Simulation summary

AlYPd₂ (No. 123), constrained to the MgYPd₂ lattice by r2SCAN+rVV10 => DOS within ~0.2 eV of EF 0.455 states/eV per atom, avg. Fermi velocity vF 6.793 10⁵ m/s
Ag2ZnSiTe4 (I-42m) by r2SCAN and r2SCAN+rVV10 => high-frequency relative permittivity 9.73, ionic contribution to the dielectric constant 2.19, refractive index n 3.12, linear birefringence 0.063, sub-bandgap reflectance 0.265, electronic contribution to the polarizability 41.8 Å³ per formula unit
Mn₃C₂ (No. 167) by r2SCAN + SOC => magnetic polarization J (spin only) 1.66 T
C34H26 (P-1), at 0.5 GPa by DD-RSH-CAM => calculated Eg (direct) 3.433 eV
SrSi₂ (No. 164) by r2SCAN meta-GGA => stiffness matrix element C11 138 GPa, stiffness matrix element C12 46.6 GPa, stiffness matrix element C13 30.4 GPa, stiffness matrix element C33 78.2 GPa, stiffness matrix element C44 47.3 GPa, stiffness matrix element C14 -22.7 GPa
BiCdSe₂I (No. 12), hole carriers by r2SCAN + SOC (remark: The undoped crystal's own electrons and holes change the coefficient by 10 μV/K or more up to 10¹⁸ per cm³ at 900 K, and the second set's often at heavier doping and lower temperature too. Those values hang on the gap, and on giving electrons and holes the same relaxation time. r2SCAN usually makes a gap too narrow. HSE06 gives these bands a gap of 1.58 eV) => thermoelectric power at 900 K and a carrier density of 1e+18 cm⁻³ 751 uV/K, thermoelectric power at 900 K and a carrier density of 1e+19 cm⁻³ 592 uV/K, thermoelectric power at 900 K and a carrier density of 1e+20 cm⁻³ 395 uV/K, thermoelectric power at 900 K and a carrier density of 1e+21 cm⁻³ 206 uV/K
RbK₂AlSb₂ (No. 72) by r2SCAN+rVV10 => average net Bader charge per Rb atom 0.71 e, average net Bader charge per K atom 0.76 e, average net Bader charge per Al atom 1.57 e, average net Bader charge per Sb atom -1.90 e
CaNbN2 (R-3m) by G0W0 from r2SCAN => G0W0 electron lifetime at 2 eV 2.2 fs, single-shot GW inelastic MFP of excited electrons at 2 eV 0.6 nm, single-shot GW inelastic MFP of excited electrons at 5 eV 0.8 nm, τh at 2 eV (G₀W₀) 14.6 fs, hole IMFP at 2 eV (G0W0) 4.5 nm
Ta5Sb (Cmmm) by r2SCAN meta-GGA (remark: elastically unstable) => density ρ 15.4 g/cm³
Cd2ZnTe2Se (Cmc21), interstitial H by r2SCAN+rVV10 => volume occupied by a single inserted H atom 21.5 Å3, change in total magnetization of the cell upon insertion of one H atom 0.00 μ_B
WMoSe₂S₂ (No. 187), vacant Se site by r2SCAN+rVV10 with HSE06 band edges => unpaired electron number in the q = 0 state 0.00, unpaired electron number in the q = -1 state 1
V₂MoZn (No. 123) by r2SCAN meta-GGA => mean atoms-in-molecules (AIM) basin volume for V 11.4 Å3, mean atoms-in-molecules (AIM) basin volume for Mo 17.9 Å3, mean atoms-in-molecules (AIM) basin volume for Zn 15.9 Å3
K₂RhBr₅ (No. 63) by r2SCAN+rVV10 => mean atomic volume 31.4 Å³ per atom
Ca₃Pt₇Au₂ (No. 166) by r2SCAN meta-GGA => resistivity × MFP, worst axis 21.8 ×10⁻¹⁶ Ω m²
Pb₅Zr₄TiO₁₅ (No. 8) by HSE06 with spin-orbit coupling => HSE06 energy gap without minus with spin-orbit interaction 0.24 eV
YMn₂SiN (No. 63), neutral vacant Mn site, Mn-rich chemical potentials by r2SCAN meta-GGA => formation energy of the unrelaxed defect 2.33 eV, change in net magnetisation 4 μ_B
tetragonal PbVO₃ by r2SCAN+U => magnetization M 0.00 Bohr magnetons per atom
Ba3Bi2RuO9 (P-3c1) by r2SCAN meta-GGA => density ρ 7.58 g/cm³, energy above the lowest-energy combination of other phases 20 meV atom⁻¹, cohesion energy 4.84 eV atom⁻¹, N(EF) 0.13 per eV per atom
zinc-blende BeS (F-43m) by r2SCAN meta-GGA => pressure derivative of the band gap -22.5 meV/GPa, calculated change in band gap per unit volumetric strain 2.19 eV, K 97.5 GPa [measured: bulk modulus = 105 GPa]
YMnSi (No. 129) by r2SCAN meta-GGA => imaginary part of the interband dielectric function at 3 eV 11, imaginary part of the interband dielectric function at 5 eV 8.9
MnPt₃O₈ (No. 166) by HSE06 hybrid DFT => calculated minimum direct energy gap 2.70 eV, calculated band gap including spin-orbit coupling 2.66 eV
NaZnPO₄ (No. 14), Zn interstitial, optimal growth conditions for forming the defect by r2SCAN with HSE06 band edges (remark: further charges may be stable) => formation energy (charge +1, Fermi level at VBM) -1.23 eV, formation energy (charge 0, Fermi level at VBM) 2.15 eV
reidite (ZrSiO₄), vacant Si site by r2SCAN with HSE06 band edges (remark: further charges may be stable) => emission FWHM at 300 K for electron capture in charge state -1 0.79 eV
Ac₂NiCoO₆ (No. 148) by r2SCAN+U => E_form -2.53 eV atom⁻¹